Q: What does GGA-PBEsol give for monoclinic CdPb₃Se₆Sn₂ [Pm] (at 3 GPa)?
A: The computed bandgap is 0.00 eV.

Q: What does HSE06 hybrid DFT give for WNiB [Cmcm] (on the lattice of TaNiB)?
A: The computed bandgap is 0.00 eV.

Task: estimate the HSE06 hybrid DFT result for K2PdTeSe [Imm2].
Answer: computed bandgap 1.26 eV

Task: estimate the HSE03 result for hexagonal Co₃Ta (0001) [P6₃/mmc] (8.2 Å film).
Answer: computed bandgap 0.00 eV

Task: estimate the r2SCAN+rVV10 result for trigonal Hf₃Pt₂SSe₉ [P3m1] (+1% uniaxial strain along [1-100], other dimensions held).
Answer: computed bandgap 0.48 eV

In experiments on unstrained S (orthorhombic, Fddd), the band gap is 2.6 eV.
Task: estimate the rev-vdW-DF2 result for rhombohedral sulfur [R3̄] (-0.75% biaxial strain in the (11-20) plane).
Answer: computed bandgap 1.77 eV

Q: What does HSE06 hybrid DFT give for cubic PdPtTa₆ [Pm3̄]?
A: The computed bandgap is 0.00 eV.

Task: estimate the HSEsol result for monoclinic Cd₃₁S₈Se₂₄Te [Cm].
Answer: computed bandgap 0.81 eV